Calculated properties

According to DFT (r2SCAN), TlBSe3 (space group Cc) has a maximum Pockels coefficient r_max of 8.71 pm/V, a largest EO figure of merit n³r of 192 pm/V and a max. EO figure of merit n³r/εr (εr parallel to the field) of 9.94 pm/V.

According to DFT (r2SCAN), gamma-LiIO3 has a maximum Pockels coefficient r_max of 6.62 pm/V, a largest EO figure of merit n³r of 35.9 pm/V and a max. EO figure of merit n³r/εr (εr parallel to the field) of 6.69 pm/V.

At the DFT (r2SCAN) level, half-Heusler PtScSb (space group F-43m) shows a maximum Pockels coefficient r_max of 6.72 pm/V, a largest EO figure of merit n³r of 430 pm/V, a max. EO figure of merit n³r/εr (εr parallel to the field) of 23.0 pm/V and a refractive index of 3.998.

At the DFT (r2SCAN) level, InZn3CuS5 (space group P1) shows a maximum Pockels coefficient r_max of 1.58 pm/V, a largest EO figure of merit n³r of 25.2 pm/V and a max. EO figure of merit n³r/εr (εr parallel to the field) of 2.64 pm/V.

According to DFT (r2SCAN), VO2F (space group Cc) has a maximum Pockels coefficient r_max of 106 pm/V, a largest EO figure of merit n³r of 1597 pm/V and a max. EO figure of merit n³r/εr (εr parallel to the field) of 44.5 pm/V.

According to DFT (r2SCAN), TiZrBa2N4 (space group P4mm) has a maximum Pockels coefficient r_max of 3.35 pm/V, a largest EO figure of merit n³r of 63.1 pm/V and a max. EO figure of merit n³r/εr (εr parallel to the field) of 2.42 pm/V.

At the r²SCAN and r²SCAN+rVV10 level, C6H6CaCl2N2O (space group Pc) shows a maximum Pockels coefficient r_max of 1.45 pm/V, a largest EO figure of merit n³r of 7.14 pm/V and a max. EO figure of merit n³r/εr (εr parallel to the field) of 1.71 pm/V.

According to DFT (r2SCAN), La2Zr2O7 (space group Cmc21) has a maximum Pockels coefficient r_max of 4.24 pm/V, a largest EO figure of merit n³r of 41.0 pm/V and a max. EO figure of merit n³r/εr (εr parallel to the field) of 0.73 pm/V.

According to DFT (r2SCAN), GaLuO3 (space group P63cm) has a maximum Pockels coefficient r_max of 0.83 pm/V, a largest EO figure of merit n³r of 6.63 pm/V and a max. EO figure of merit n³r/εr (εr parallel to the field) of 0.56 pm/V.

According to DFT (r2SCAN), SrBiO5N (space group Cm) has a maximum Pockels coefficient r_max of 2.05 pm/V, a largest EO figure of merit n³r of 12.9 pm/V and a max. EO figure of merit n³r/εr (εr parallel to the field) of 1.30 pm/V.

According to DFT (r2SCAN), beta-Ga2Se3 has a maximum Pockels coefficient r_max of 8.12 pm/V, a largest EO figure of merit n³r of 155 pm/V and a max. EO figure of merit n³r/εr (εr parallel to the field) of 13.4 pm/V.

At the r²SCAN and r²SCAN+rVV10 level, HgAsP (space group P3m1) shows a maximum Pockels coefficient r_max of 2.65 pm/V, a largest EO figure of merit n³r of 91.9 pm/V and a max. EO figure of merit n³r/εr (εr parallel to the field) of 8.49 pm/V.

According to r²SCAN and r²SCAN+rVV10, MoW2Se4S2 (space group P3m1) has a maximum Pockels coefficient r_max of 0.87 pm/V, a largest EO figure of merit n³r of 10.8 pm/V and a max. EO figure of merit n³r/εr (εr parallel to the field) of 2.01 pm/V.

At the DFT (r2SCAN) level, 19H-SiC (space group P3m1) shows a maximum Pockels coefficient r_max of 0.33 pm/V, a largest EO figure of merit n³r of 5.60 pm/V and a max. EO figure of merit n³r/εr (εr parallel to the field) of 0.57 pm/V.

At the DFT (r2SCAN) level, Sr4Al6O12S (space group I-43m) shows a maximum Pockels coefficient r_max of 1.49 pm/V, a largest EO figure of merit n³r of 6.51 pm/V, a max. EO figure of merit n³r/εr (εr parallel to the field) of 0.70 pm/V and a refractive index of 1.636.

At the r²SCAN and r²SCAN+rVV10 level, ordered ZnTe0.5Se0.5 (space group I-42d) shows a maximum Pockels coefficient r_max of 3.34 pm/V, a largest EO figure of merit n³r of 64.4 pm/V and a max. EO figure of merit n³r/εr (εr parallel to the field) of 6.45 pm/V.

At the DFT (r2SCAN) level, SnTi2CaO6 (space group Amm2) shows a maximum Pockels coefficient r_max of 11.9 pm/V, a largest EO figure of merit n³r of 133 pm/V and a max. EO figure of merit n³r/εr (εr parallel to the field) of 7.43 pm/V.

At the r²SCAN and r²SCAN+rVV10 level, GeTe2 (space group I-42d) shows a maximum Pockels coefficient r_max of 16.3 pm/V, a largest EO figure of merit n³r of 594 pm/V and a max. EO figure of merit n³r/εr (εr parallel to the field) of 39.1 pm/V.

According to DFT (r2SCAN), Tl3AsO4 (space group P63) has a maximum Pockels coefficient r_max of 8.50 pm/V, a largest EO figure of merit n³r of 77.9 pm/V and a max. EO figure of merit n³r/εr (εr parallel to the field) of 4.61 pm/V.

According to DFT (r2SCAN), AgB4O6F (space group C2) has a maximum Pockels coefficient r_max of 1.38 pm/V, a largest EO figure of merit n³r of 6.02 pm/V and a max. EO figure of merit n³r/εr (εr parallel to the field) of 1.14 pm/V.

At the r²SCAN and r²SCAN+rVV10 level, CdMgSeS (space group P3m1) shows a maximum Pockels coefficient r_max of 1.77 pm/V, a largest EO figure of merit n³r of 19.3 pm/V and a max. EO figure of merit n³r/εr (εr parallel to the field) of 2.51 pm/V.

According to r²SCAN and r²SCAN+rVV10, SrBr2·6H2O (space group P321) has a maximum Pockels coefficient r_max of 1.15 pm/V, a largest EO figure of merit n³r of 4.59 pm/V and a max. EO figure of merit n³r/εr (εr parallel to the field) of 0.89 pm/V.